When Ti2ZrWN4 (Pmm2) is calculated with DFT (PBEsol), the elastic Debye temperature is 662.4 K.

We ran MACE-MPA-0 (machine-learned potential) on PtCo3N (P-4m2) (remark: not the ground state) and found that its elastic Debye temperature is 450.3 K.

We ran r2SCAN meta-GGA on OsZr2Si2 (C2/m) (on the lattice of Zr2FeSi2) and found that its elastic Debye temperature is 479.8 K.

We ran DFT (PBEsol) on Fe2CrMn5Mo4 (C2/m) and found that its elastic Debye temperature is 554.0 K.

When K2AlRhSeS3 (Cm) (1 + 1 superlattice) is calculated with DFT (PBEsol), the elastic Debye temperature is 370.0 K.

When NbBaSb2 (R-3m) is calculated with DFT (PBEsol), the elastic Debye temperature is 223.3 K.

As measured, SiC (phase not stated) has a Debye temperature of 1200 K (298 K). When 2H-SiC (P63mc) (started as wurtzite) is calculated with PET-OMAD-S (machine-learned potential), the elastic Debye temperature is 1143 K.

When PbSiGe2 (Pmm2) (on the lattice of SnSiGe2) is calculated with r2SCAN meta-GGA, the elastic Debye temperature is 280.1 K.

When ZnHgSTe (I212121) is calculated with DFT (PBEsol), the elastic Debye temperature is 194.2 K.

When FeMoCr2 (R-3m) is calculated with DFT (PBEsol), the elastic Debye temperature is 522.1 K.

When CsGeSb (P63mc) is calculated with r2SCAN meta-GGA, the elastic Debye temperature is 184.5 K.

We ran r2SCAN meta-GGA on Zn2CdSeTe2 (P3m1) and found that its elastic Debye temperature is 210.2 K.

When Ca4O3F2 (C2/m) is calculated with DFT (PBEsol), the elastic Debye temperature is 510.9 K.

When VLi3S3Te (R3m) is calculated with r2SCAN meta-GGA, the elastic Debye temperature is 177.2 K.

We ran LDA+SOC on AlInSc2N4 (P3m1) and found that its elastic Debye temperature is 485.8 K.

When Ca3AsBrCl2 (P4/mmm) is calculated with rVV10, the elastic Debye temperature is 321.9 K.

We ran DFT (PBEsol) on InGeBi (Cm) and found that its elastic Debye temperature is 159.4 K.

When InGaBSb3 (Cm) is calculated with PET-MAD-S 1.6 (machine-learned potential), the elastic Debye temperature is 268.6 K.

When RhHf3 (Cmcm) (on the lattice of Ti3Rh) is calculated with DFT (PBEsol), the elastic Debye temperature is 299.9 K.

We ran DFT (PBEsol) on Ni2Zr3Si4 (C2/m) and found that its elastic Debye temperature is 520.9 K.

We ran DFT (PBEsol) on SnAl2ZnN4 (I-42m) and found that its elastic Debye temperature is 603.0 K.

When VAg3S3Te (R3m) is calculated with r2SCAN meta-GGA, the elastic Debye temperature is 160.1 K.

We ran DFT (PBEsol) on SnAuBa (P-6m2) and found that its elastic Debye temperature is 161.4 K.

When KAsS2 (P-3m1) is calculated with HSE06 hybrid DFT, the elastic Debye temperature is 355.8 K.